DFT results

Rb2Sn4TeCl8 (space group P-1, triclinic)
functional: HSEsol
cell volume (15 atoms): 517.8 Å³

Co2SnSi2 (space group P-3m1, trigonal)
functional: r2SCAN-L
cell volume V: 70.05 Å³
number of atoms in the cell: 5

Cd3SeTe2 (space group I-4m2, tetragonal)
functional: r²SCAN
cell volume V: 396.2 Å³
number of atoms in the cell: 12

Nb3V3Fe2 (space group Fmmm)
functional: MACE-MPA-0 (machine-learned potential)
unit cell volume (Z = 4): 471.7 Å³